First-principles data

La₂BiTe in Fddd, orthorhombic / DFT (r2SCAN) / unit cell volume (Z = 8): 1139 Å³
LiBiHfZrO6 in I-4 / DFT (PBE) / volume of the unit cell: 267.4 Å³ / number of atoms in the cell: 20 / volume per atom: 13.37 Å³
Mo₂SSe₃ in P6̄m2, hexagonal / PBE+D3(BJ) / volume of the unit cell (12 atoms): 229.1 Å³
AgMnO₂ in C2/m, monoclinic / MS-PBEl (remark: not the ground state) / cell volume V (Z = 2): 102.4 Å³ / volume per atom: 12.80 Å³
FeF₃ in P4₂/mnm, tetragonal / r2SCAN+U / volume of the conventional unit cell: 204.5 Å³ / number of formula units Z: 4
Hf3Si in Pm-3m / DFT (r2SCAN) / unit cell volume: 76.92 Å³ / number of formula units Z: 1 / volume per atom: 19.23 Å³
Li₂ThS₃ in C2/m, monoclinic / DFT (r2SCAN) / conventional cell volume (24 atoms): 512.9 Å³
rock-salt CaO in Fm3̄m, cubic / DFT (r2SCAN) / unit-cell volume (Z = 4): 110.2 Å³ / volume per atom: 13.78 Å³
La₄Zn₂Al in R3̄m, rhombohedral / PET-MAD-S 1.6 (machine-learned potential) / conventional cell volume (hexagonal axes, Z = 3): 586.8 Å³ / volume per atom: 27.94 Å³
Mg₃Ta₂O₈ in C2/c, monoclinic / hybrid DFT (HSE06) / cell volume V: 642.7 Å³ / number of atoms in the cell: 52
Cr₃Co in Cmcm, orthorhombic / MEAM (force field) / unit cell volume: 185.1 Å³ / number of atoms in the cell: 16
Ag₃CuS₂ in I4₁/a, tetragonal / DFT (r2SCAN) / unit-cell volume (Z = 8): 923.0 Å³
In3SbTe2 in Immm / vdW-DF2 / unit-cell volume (Z = 2): 415.2 Å³
Sc₂GaAl in Fm3̄m, cubic / DFT (PBEsol) / unit-cell volume (16 atoms): 294.9 Å³
TiIrO₄ in Cmmm, orthorhombic / SevenNet-l3i5 (machine-learned potential) / cell volume V: 130.6 Å³ / number of formula units Z: 2
CdSeO3 in P213 / DFT (r2SCAN) / unit cell volume: 279.4 Å³ / number of atoms in the cell: 20
Na2TeO4 in I-42m / DFT (PBEsol) / cell volume V: 270.5 Å³ / number of atoms in the cell: 14 / volume per atom: 19.32 Å³
NaGeBi in P63mc / DFT (r2SCAN) / unit-cell volume: 177.4 Å³ / number of formula units Z: 2
ThVN₃ in Pnma, orthorhombic / DFT (PBE) / conventional cell volume: 233.2 Å³ / number of formula units Z: 4 / volume per atom: 11.66 Å³
Li₃Ba₂NbN₄ in C2/c, monoclinic / hybrid DFT (HSE06) / volume of the conventional unit cell (40 atoms): 610.8 Å³
α-PbO2-type SnO2 in Pbcn / DFT (PBE) / volume of the conventional unit cell: 147.0 Å³ / number of formula units Z: 4
LiAlS2O8 in C2/m / r2SCAN+D3(BJ) / cell volume V: 248.3 Å³ / number of atoms in the cell: 24
Zr2TiPtSi4 in Pm / DFT (PBEsol) / unit cell volume (8 atoms): 126.6 Å³
ScB2C in Pbam / DFT (r2SCAN) / unit cell volume: 148.8 Å³ / number of formula units Z: 4